normal spinel Mg2TiO4 was studied in PET-MAD-S 1.6 (machine-learned potential), where its unit-cell volume equals 590.1 Å³ and its number of formula units Z equals 8.
Within PBE+D4, BaK3 (space group Fm-3m) is found to have a unit-cell volume of 1129 Å³ and a number of formula units Z of 4.
Nd2BI3Br6 (space group P63/mcm) was studied in r²SCAN, where its unit-cell volume equals 1003 Å³ and its number of formula units Z equals 2.
Within r²SCAN, BaNiSi (space group P21/c) is found to have a unit-cell volume of 285.5 Å³ and a number of atoms in the cell of 12.
Cu2Ge (space group Fm-3m) was studied in LDA, where its unit-cell volume (12 atoms) equals 169.6 Å³.
Y2ScPt7P3 (space group I-4m2) was studied in r²SCAN, where its unit-cell volume equals 443.0 Å³, its number of formula units Z equals 2 and its volume per atom equals 17.04 Å³.
Within r2SCAN+rVV10, C22H12N2 (space group P21/c) is found to have a unit-cell volume of 702.7 Å³ and a number of formula units Z of 2.
Within PBE, MgZn2O3 (space group Cm) is found to have a unit-cell volume (24 atoms) of 295.7 Å³ and a volume per atom of 12.32 Å³.
Ba2Mn2Sb2O (space group P63/mmc) was studied in r2SCAN+rVV10, where its unit-cell volume equals 379.5 Å³ and its number of formula units Z equals 2.
Within r²SCAN, WNb2AlC2 (space group P3m1) is found to have a unit-cell volume of 157.0 Å³ and a number of atoms in the cell of 12.
CdCl2-type NiCl2 was studied in HSE06+D3 (remark: D3 may have made this false), where its unit-cell volume (hexagonal axes, Z = 3) equals 176.1 Å³.
V2Ta3Si4 (space group P21/c) was studied in PBEsol, where its unit-cell volume equals 257.2 Å³ and its number of formula units Z equals 2.
In2AlSb3 (space group P3m1) was studied in PBEsol+D3(BJ), where its unit-cell volume (Z = 1) equals 192.8 Å³.
Heusler ScPd2Sn was studied in PBEsol, where its unit-cell volume equals 273.7 Å³ and its number of atoms in the cell equals 16.
Within PBEsol, LaNi2ZnAl4 (space group Immm) is found to have a unit-cell volume (Z = 2) of 265.0 Å³.
Within RPBE, L10 PtZn (space group P4/mmm) is found to have a unit-cell volume (2 atoms) of 29.80 Å³.
Ti3Ni2Cu2Al (space group Pmm2) was studied in PET-OMat-S (machine-learned potential), where its unit-cell volume (Z = 1) equals 109.4 Å³.
PbPr2Ge2S8 (space group Cc) was studied in r²SCAN, where its unit-cell volume equals 1294 Å³ and its number of formula units Z equals 4.
Within PBEsol, Ti3VCN3 (space group P4mm) is found to have a unit-cell volume of 73.71 Å³, a number of atoms in the cell of 8 and a volume per atom of 9.214 Å³.
BaNbCN (space group Cmce) was studied in r²SCAN, where its unit-cell volume (Z = 8) equals 640.3 Å³.
ordered Cd0.25Hg0.5Zn0.25O (space group Cmmm) was studied in PBEsol, where its unit-cell volume (16 atoms) equals 209.2 Å³.
Within PBEsol, Ba2NiPtRu2Ge4 (space group P-4m2) is found to have a unit-cell volume of 203.7 Å³ and a number of atoms in the cell of 10.
Within MACE-MPA-0+D3(BJ) (machine-learned potential), AlOCl (space group Pmmn) is found to have a unit-cell volume of 92.93 Å³, a number of formula units Z of 2 and a volume per atom of 15.49 Å³.
TaTi2 (space group Fd-3m) was studied in r²SCAN, where its unit-cell volume (Z = 8) equals 416.9 Å³.
Within PBEsol, CaIrP (space group P213) is found to have a unit-cell volume of 232.6 Å³ and a number of atoms in the cell of 12.
Within PET-OMat-S (machine-learned potential), ScVAu4 (space group P4/mmm) is found to have a unit-cell volume of 106.2 Å³, a number of atoms in the cell of 6 and a volume per atom of 17.71 Å³.
Pd8ZnIn2 (space group C2/m) was studied in PBEsol, where its unit-cell volume (Z = 2) equals 336.7 Å³.
SrPtBr6 (space group R-3m) was studied in r2SCAN+D3(BJ), where its unit-cell volume (hexagonal axes) equals 796.1 Å³ and its number of atoms in the cell equals 24.
Within PBEsol, NbVCu8 (space group Cmmm) is found to have a unit-cell volume of 242.2 Å³ and a number of atoms in the cell of 20.
NaCu3F7 (space group C2/c) was studied in r2SCAN+U, where its unit-cell volume (Z = 4) equals 521.0 Å³.
Cs2LiAmCl6 (space group Fm-3m) was studied in r2SCAN+rVV10, where its unit-cell volume equals 1156 Å³ and its number of atoms in the cell equals 40.
Within SevenNet-l3i5 (machine-learned potential), Sr5Hg4Al (space group P4/mmm) is found to have a unit-cell volume (Z = 1) of 321.4 Å³.